formula, system, functional, Seebeck coefficient α for a doping density of 1e+18/cm³ at room temperature [μV/K], Seebeck coefficient α for a doping density of 1e+19/cm³ at room temperature [μV/K], Seebeck coefficient α for a doping density of 1e+20/cm³ at room temperature [μV/K], Seebeck coefficient α for a doping density of 1e+21/cm³ at room temperature [μV/K]
scheelite-type praseodymium(III) arsenate, p-type carriers, HSE06, 769, 570, 373, 184